{"compound": "Co4NiSi5", "space_group": "P4/m", "method": "r²SCAN", "average DOS within approximately ±0.2 eV of the Fermi level [states/eV per atom]": 0.427, "spin polarisation of the electronic states near the Fermi level [%]": -17.00, "largest on-site spin moment [μB]": 0.419}
{"compound": "Ni₅Si(101̄0) surface", "space_group": "P6̄2m", "system": "film thickness 14.7 Å", "method": "r²SCAN+rVV10", "average DOS within approximately ±0.2 eV of the Fermi level [states/eV per atom]": 1.475}
{"compound": "Hf₂ZrInC", "space_group": "P4/mmm", "method": "SG4", "average DOS within approximately ±0.2 eV of the Fermi level [states/eV per atom]": 0.486}
{"compound": "Ca₂Mg₃La", "space_group": "P4/mmm", "method": "LDA", "average DOS within approximately ±0.2 eV of the Fermi level [states/eV per atom]": 0.937}
{"compound": "MnZnSi", "space_group": "I4/mmm", "method": "HSE06", "average DOS within approximately ±0.2 eV of the Fermi level [states/eV per atom]": 0.401, "spin polarisation of the electronic states near the Fermi level [%]": -34.45, "largest on-site spin moment [μB]": 3.879}
{"compound": "MnP-type molybdenum monoarsenide", "space_group": "Pnma", "system": "+1% biaxial strain parallel to (001)", "method": "PBEsol", "average DOS within approximately ±0.2 eV of the Fermi level [states/eV per atom]": 0.586, "E(ε) − E(0) [meV per atom]": 2.655, "⟨σ∥⟩ (tension positive) [GPa]": 2.496}
{"compound": "GaY₂Ag", "space_group": "Fm3̄m", "method": "AM05", "average DOS within approximately ±0.2 eV of the Fermi level [states/eV per atom]": 0.835, "average Fermi velocity [10⁵ m/s]": 2.398}
{"compound": "BaRhPdSb2", "space_group": "P4/nmm", "method": "optB88-vdW", "average DOS within approximately ±0.2 eV of the Fermi level [states/eV per atom]": 0.570}